First-principles data

## VRh3 contact to GaN(0001)
r2SCAN with HSE06 band edges results
remark: this method failed its lab check
electron barrier: 1.51 eV
hole barrier: 1.64 eV